First-principles data

When Mg2ZnCdSe4 (Cm) (+2% biaxial strain in the (010) plane) is calculated with PET-OMAD-S+D3(BJ) (machine-learned potential), the average volume per atom is 25.3 Å3/atom. We ran DFT (r2SCAN) on Co2IrTi6 (Immm) and found that its average volume per atom is 15.1 Å3/atom. We ran DFT (r2SCAN) on Ca3PdZn3 (C2/m) and found that its average volume per atom is 23.6 Å3/atom. When perovskite CrO3Pu is calculated with r2SCAN+U, the average volume per atom is 11.5 Å3/atom. We ran DFT (r2SCAN) on FeMo3V4 (P4/mmm) and found that its average volume per atom is 13.9 Å3/atom. When CoNbRuTi (F-43m) is calculated with PET-OMat-S (machine-learned potential) (remark: not the ground state), the average volume per atom is 14.8 Å3/atom. When barium metasilicate (BaSiO3) (R-3m) is calculated with DFT (PBEsol), the average volume per atom is 11.7 Å3/atom. When TaZn2 (Fd-3m) is calculated with DFT (r2SCAN), the average volume per atom is 14.5 Å3/atom.